When Nb3S5Te [Cm] is calculated with HSE06+D3(BJ), the unit cell volume (18 atoms) is 344.5 Å³ and the volume per atom is 19.14 Å³.
We ran r²SCAN+U on Ca6La2Mn7CrO24 [P-1] and found that its unit cell volume is 431.2 Å³ and its number of formula units Z is 1.
When orthorhombic PtSiV [Pnma] is calculated with r²SCAN, the unit cell volume is 172.8 Å³ and the number of formula units Z is 4.
When monoclinic O5RaSr4 [C2/m] is calculated with GGA-PBEsol, the unit cell volume (20 atoms) is 361.5 Å³.
When monoclinic F2O6S2Sn [P21/c] is calculated with r²SCAN+rVV10, the unit cell volume (44 atoms) is 621.7 Å³ and the volume per atom is 14.13 Å³.
When VCuI2F [P2/m] is calculated with GGA-PBEsol, the unit cell volume (Z = 1) is 112.1 Å³.
We ran WC on trigonal Ge2S3Sn [P-3m1] and found that its unit cell volume is 123.0 Å³ and its number of atoms in the cell is 6.
We ran r²SCAN+rVV10 on trigonal As33Ga38 [P31m] and found that its unit cell volume (Z = 1) is 1612 Å³ and its volume per atom is 22.71 Å³.
When LiAlSn2O6 [Pmm2] is calculated with rigid-ion Morse (force field), the unit cell volume (Z = 1) is 119.5 Å³.
When rock-salt SrTe is calculated with GGA-PBE, the unit cell volume (8 atoms) is 305.8 Å³.
When orthorhombic RhS3V [Pnma] is calculated with r²SCAN+rVV10, the unit cell volume (20 atoms) is 332.2 Å³ and the volume per atom is 16.61 Å³.
We ran GAM on orthorhombic Al2CoRu [Cmmm] and found that its unit cell volume is 201.3 Å³ and its number of formula units Z is 4.
When SiGe [Fmmm] is calculated with GGA-PBEsol, the unit cell volume is 363.0 Å³ and the number of formula units Z is 8.
We ran GGA-PBE on SmPd2Al2 [I4/mmm] and found that its unit cell volume is 198.2 Å³ and its number of atoms in the cell is 10.
We ran rVV10 on Sn2Ge2STe2Se [Pm] and found that its unit cell volume is 232.6 Å³ and its number of atoms in the cell is 8.
We ran GGA-PBEsol on tetragonal BiTiZr [I4/mmm] and found that its unit cell volume is 258.6 Å³ and its number of formula units Z is 4.